Q: What does GGA-PBE give for rhombohedral Mg3Mn18Sn7 [R3]?
A: The unit cell volume (hexagonal axes, Z = 3) is 1316 Å³.

Task: estimate the r2SCAN meta-GGA result for hexagonal Ca5InAl5 [P-6m2].
Answer: unit cell volume 280.1 Å³ and number of atoms in the cell 11

Q: What does GGA-PBEsol give for rhombohedral ordered Ga0.5Al0.5As0.5Sb0.5 [R3m]?
A: The unit cell volume (hexagonal axes, 12 atoms) is 311.9 Å³.

Q: What does r2SCAN meta-GGA give for monoclinic Hf2Zr3Co2 [C2/m]?
A: The unit cell volume is 269.1 Å³ and the number of formula units Z is 2.